{"formula": "ordered TiFeNiGa0.5Al0.5", "sg": "No. 115", "xc": "SevenNet-0 (machine-learned potential)", "shear modulus (Hill average) [GPa]": 20.24, "Young's modulus (Hill average) [GPa]": 58.56, "elastic constant C11 [GPa]": 210.3, "elastic constant C12 [GPa]": 167.0, "elastic constant C13 [GPa]": 169.8, "elastic constant C33 [GPa]": 215.4}